{"compound": "La3PtIn", "space_group": "C2/m", "method": "r²SCAN", "absorption of a small sphere in water (400 to 700 nm) [μm²/μm³]": 22, "absorption of a small sphere in water (700 to 1350 nm) [μm²/μm³]": 5.1}
{"compound": "LiBi2RuO6", "space_group": "P2_1/c", "system": "99Ru Mössbauer spectroscopy", "method": "r²SCAN", "isomer shift against Ru metal (Ru) [mm/s]": 0.02, "quadrupole coupling (Ru) [mm/s]": -0.24, "field gradient Vzz (Ru) [×10²¹ V/m²]": -3.08, "field gradient's asymmetry (Ru)": 0.55}
{"compound": "BaHgGe2O6", "space_group": "P-1", "method": "r²SCAN", "computed band gap [eV]": 1.98}
{"compound": "BaPdO3", "space_group": "C2/m", "method": "HSE06", "computed band gap [eV]": 3.21}
{"compound": "β-MoB", "space_group": "Cmcm", "system": "(100) surface, 4.7 Å film", "method": "r²SCAN", "surface energy [J/m2]": 3.88}
{"compound": "La2NHTe", "space_group": "I-4m2", "method": "r2SCAN shifted to the HSE06 gap", "computed onset above band gap [eV]": 0.09, "onset of direct absorption at 10 per μm [eV]": 3.06, "direct absorption at 589 nm [per μm]": 1.6, "efficiency of an ideal solar cell 0.5 μm thick by direct absorption [%]": 25.4}
{"compound": "Ba2Cr3As2O2", "space_group": "I4/mmm", "method": "r²SCAN", "electrons per atom (filled shells, Ba 5p)": 5.9, "band centre from the Fermi level (filled shells, Ba 5p) [eV]": -12.92, "electrons per atom (filled shells, Cr 3d)": 4.8, "band centre from the Fermi level (filled shells, Cr 3d) [eV]": -1.89, "electrons per atom (filled shells, As 4s)": 1.7, "band centre from the Fermi level (filled shells, As 4s) [eV]": -10.78}
{"compound": "Ga3AlPAs3", "space_group": "Pmm2", "system": "+1.5% biaxial strain in the (001) plane", "method": "r2SCAN+D4", "volume [Å³/atom]": 22.2}
{"compound": "amorphous Zn0.8In0.2Ox", "method": "r2SCAN+rVV10", "remark": "a learned potential made the glass", "harmonic heat capacity (500 K) [J/(g K)]": 0.518, "harmonic heat capacity (600 K) [J/(g K)]": 0.531}
{"compound": "PbZrO4", "space_group": "I4_1md", "system": "600 K", "method": "r²SCAN", "median free path (heat carriers) [nm]": 15, "median speed (heat carriers) [km/s]": 2.7, "median lifetime (heat carriers) [ps]": 4.8}
{"compound": "RuO2(100)/GdGaO3(001)", "method": "r2SCAN+rVV10", "remark": "this method failed a lab check: work of separation", "work of separation [J/m²]": 2.86}
{"compound": "Sc6C2I11", "space_group": "P-1", "method": "HSE06", "sizes of the largest moments within atomic spheres (Sc) [μB]": 0.15}
{"compound": "ZnAs", "space_group": "Imm2", "method": "r²SCAN", "resistivity times mean free path along worst axis [×10⁻¹⁶ Ω m²]": 88.4}
{"compound": "Ga3AlN4", "space_group": "I-42m", "system": "-4.5% [001] uniaxial strain, lateral dimensions fixed", "method": "HSE06+BSE", "refractive index at 589 nm with excitons": 2.300}
{"compound": "SrLaMnSbO6", "space_group": "Pc", "method": "HSE06", "volume [Å³/atom]": 13.2}
{"compound": "Ge5SbTe4", "space_group": "I4/mmm", "method": "r2SCAN+rVV10", "states at Fermi level with spin-orbit coupling [per eV per atom]": 0.28}